Computed values

Within r2SCAN, tetragonal YOF (space group #129) is found to have a (∂Eg/∂T)_V at 300 K of -1.09 meV/K, a zero-point vibrational correction to the bandgap without lattice expansion of -596 meV and a fixed-lattice el-ph ΔEg(300 K) including ZPR of -773 meV.
Within r2SCAN, Mg2CdS3 (space group Fdd2) is found to have a thermal expansion contribution to the band gap temperature coefficient at 300 K of -0.06 meV/K, a ΔEg from zero-point lattice expansion of -23 meV and a thermal expansion (TE) correction to the static-lattice bandgap at 300 K of -29 meV.
α-SnSe (space group Pnma) was studied in r2SCAN, where its (∂Eg/∂T)_V at 300 K equals -0.34 meV/K, its zero-point vibrational correction to the bandgap without lattice expansion equals -42 meV and its fixed-lattice el-ph ΔEg(300 K) including ZPR equals -123 meV.
CuBe2GaSe4 (space group #121) was studied in r2SCAN, where its (∂Eg/∂T)_V at 300 K equals -0.36 meV/K, its zero-point vibrational correction to the bandgap without lattice expansion equals -96 meV and its fixed-lattice el-ph ΔEg(300 K) including ZPR equals -165 meV.
Within r2SCAN, BaSi6ON8 (space group Imm2) is found to have a rate of change of band-gap energy with temperature at 300 K of -0.70 meV/K, an energy gap shift due to zero-point motion of -473 meV, a band-gap renormalisation ΔEg at T = 300 K of -603 meV, an Eg(300 K) − Eg(0 K) of -130 meV and an average electronic dielectric constant of 4.00.
Within r2SCAN, SrAl2S4 (space group Cccm) is found to have a (∂Eg/∂T)_V at 300 K of -0.70 meV/K, a zero-point vibrational correction to the bandgap without lattice expansion of -210 meV and a fixed-lattice el-ph ΔEg(300 K) including ZPR of -344 meV.
Within r2SCAN, orthorhombic perovskite SrZrO3 (space group #62) is found to have a thermal expansion contribution to the band gap temperature coefficient at 300 K of -0.11 meV/K, a ΔEg from zero-point lattice expansion of -21 meV and a thermal expansion (TE) correction to the static-lattice bandgap at 300 K of -41 meV.
Within r2SCAN, MgB7 (space group #74) is found to have a (∂Eg/∂T)_V at 300 K of -0.39 meV/K, a zero-point vibrational correction to the bandgap without lattice expansion of -248 meV and a fixed-lattice el-ph ΔEg(300 K) including ZPR of -315 meV.
CuMg2InS4 (space group #121) was studied in r2SCAN, where its thermal expansion contribution to the band gap temperature coefficient at 300 K equals -0.07 meV/K, its ΔEg from zero-point lattice expansion equals -25 meV and its thermal expansion (TE) correction to the static-lattice bandgap at 300 K equals -33 meV.
orthorhombic YF3 (space group #62) was studied in r2SCAN, where its thermal expansion contribution to the band gap temperature coefficient at 300 K equals -0.34 meV/K, its ΔEg from zero-point lattice expansion equals -61 meV and its thermal expansion (TE) correction to the static-lattice bandgap at 300 K equals -142 meV.
Within r2SCAN, BeAs2 (space group #15) is found to have a thermal expansion contribution to the band gap temperature coefficient at 300 K of -0.01 meV/K, a ΔEg from zero-point lattice expansion of -4 meV and a thermal expansion (TE) correction to the static-lattice bandgap at 300 K of -6 meV.